Computed values

scandium vanadium germanide (ScV$_{6}$Ge$_{6}$) (P6/mmm, no. 191) was studied in r2SCAN, where its unit cell volume (13 atoms) equals 194.7 Å³.
intermetallic Ca$_{2}$PtPd (P4/mmm, no. 123) was studied in SCAN, where its volume of the conventional unit cell equals 82.83 Å³ and its number of formula units Z equals 1.
Within PBEsol, Zn2SiO4-V (Imma) is found to have a volume of the conventional unit cell (Z = 8) of 553.9 Å³ and a volume per atom of 9.892 Å³.
chalcopyrite CuGaSe2 (I-42d) was studied in PET-OMAD-S (machine-learned potential), where its unit cell volume (16 atoms) equals 343.8 Å³.
Within PET-MAD-S 1.6 (machine-learned potential), rutile titanium(IV) oxide is found to have a unit cell volume of 62.41 Å³ and a number of formula units Z of 2.
lanthanum erbium silicide (LaEr$_{2}$Si$_{4}$) (Immm, no. 71) was studied in r2SCAN, where its cell volume equals 295.4 Å³ and its number of atoms in the cell equals 14.
Within PBEsol, fluorite-type tin(IV) oxide (Fm-3m, no. 225) is found to have a cell volume V of 131.5 Å³, a number of atoms in the cell of 12 and a volume per atom of 10.96 Å³.
Within PBE, PdAsSe (P2$_{1}$3, no. 198) is found to have a unit cell volume (12 atoms) of 235.8 Å³.
Within r2SCAN, SnSiGe$_{2}$ (P-4m2, no. 115) is found to have a conventional cell volume of 98.95 Å³, a number of atoms in the cell of 4 and a volume per atom of 24.74 Å³.
Within mBEEF, barium titanium ruthenium arsenide (BaTiRuAs$_{2}$) (I-4m2, no. 119) is found to have a cell volume (10 atoms) of 218.1 Å³.
Ge2TeS2Se (Cm) was studied in PET-OMAD-S+D3(BJ) (machine-learned potential) (remark: doubtful: it relaxed to a cell whose proportions differ from the given one's by over 8%), where its cell volume V equals 312.6 Å³ and its number of formula units Z equals 2.
Hg2Zn3S4Te (R3m) was studied in LDA, where its cell volume (hexagonal axes) equals 661.9 Å³, its number of formula units Z equals 3 and its volume per atom equals 22.06 Å³.